Simulation summary

When MoNb2Rh [Fm-3m, #225] is calculated with r²SCAN, the unit-cell volume (Z = 4) is 260.4 Å³.

We ran SevenNet-l3i5 (machine-learned potential) on Ag2Al [Immm, #71] and found that its conventional cell volume is 102.2 Å³ and its number of atoms in the cell is 6.

We ran optB86b-vdW on PdSn2 [I41/acd] and found that its unit cell volume is 1055 Å³ and its number of atoms in the cell is 48.

When TaMo10 [C2/m] is calculated with GGA-PBEsol, the unit-cell volume (22 atoms) is 341.2 Å³.